tetragonal Sn2Cu5Ti (P4/mmm) by r2SCAN → energy above hull 72 meV/atom, cohesive energy 3.86 eV/atom, states at Fermi level 0.32 per eV per atom, unenhanced Sommerfeld coefficient 6.08 mJ/(mol K²), density 8.56 g/cm³, formation energy with spin-orbit coupling -0.021 eV/atom
tetragonal Eu5Si3 (I4/mcm) by r2SCAN → energy above hull 0.0 meV/atom, cohesive energy 3.70 eV/atom, states at Fermi level 0.91 per eV per atom, unenhanced Sommerfeld coefficient 17.04 mJ/(mol K²), density 6.21 g/cm³
La5CTe4 (I4) by r2SCAN+rVV10 → energy above hull 57 meV/atom, cohesive energy 5.37 eV/atom, states at Fermi level 0.63 per eV per atom, unenhanced Sommerfeld coefficient 14.8 mJ/(mol K²), density 6.44 g/cm³, formation energy with spin-orbit coupling -1.482 eV/atom
Ni4SiB (Pnma) by r2SCAN → energy above hull 24 meV/atom, cohesive energy 5.31 eV/atom, states at Fermi level 0.49 per eV per atom, unenhanced Sommerfeld coefficient 6.90 mJ/(mol K²), density 7.81 g/cm³
tetragonal Rh2V5Ta (P-4m2) by r2SCAN → energy above hull 30 meV/atom, cohesive energy 5.61 eV/atom, states at Fermi level 0.52 per eV per atom, unenhanced Sommerfeld coefficient 9.76 mJ/(mol K²), density 9.50 g/cm³, formation energy with spin-orbit coupling -0.338 eV/atom
tetragonal Ni4Fe3 (I4/mmm) by r2SCAN → energy above hull 84 meV/atom, cohesive energy 4.69 eV/atom, states at Fermi level 0.75 per eV per atom, unenhanced Sommerfeld coefficient 12.32 mJ/(mol K²), density 8.53 g/cm³
triclinic BiIn2Mg2 (P-1) by r2SCAN+rVV10 → energy above hull 129 meV/atom, cohesive energy 2.35 eV/atom, states at Fermi level 0.40 per eV per atom, unenhanced Sommerfeld coefficient 4.65 mJ/(mol K²), density 6.50 g/cm³, formation energy with spin-orbit coupling -0.052 eV/atom
Sc2SbP (R-3m) by r2SCAN → energy above hull 35 meV/atom, cohesive energy 4.87 eV/atom, states at Fermi level 0.18 per eV per atom, unenhanced Sommerfeld coefficient 1.68 mJ/(mol K²), density 4.61 g/cm³, formation energy with spin-orbit coupling -1.373 eV/atom
Sc6ON2 (C2/m) by r2SCAN → energy above hull 95 meV/atom, cohesive energy 5.71 eV/atom, states at Fermi level 0.55 per eV per atom, unenhanced Sommerfeld coefficient 11.70 mJ/(mol K²), density 3.67 g/cm³
tetragonal Pd9YLa2 (P4/mmm) by r2SCAN → energy above hull 1 meV/atom, cohesive energy 4.91 eV/atom, states at Fermi level 0.24 per eV per atom, unenhanced Sommerfeld coefficient 6.7 mJ/(mol K²), density 10.14 g/cm³
tetragonal Fe2BaC2 (I4/mmm) by r2SCAN → energy above hull 161 meV/atom, cohesive energy 5.24 eV/atom, states at Fermi level 0.44 per eV per atom, unenhanced Sommerfeld coefficient 5.15 mJ/(mol K²), density 6.41 g/cm³
orthorhombic Zn4Pd4Ca3 (Immm) by r2SCAN → energy above hull 74 meV/atom, cohesive energy 3.16 eV/atom, states at Fermi level 0.38 per eV per atom, unenhanced Sommerfeld coefficient 9.8 mJ/(mol K²), density 6.08 g/cm³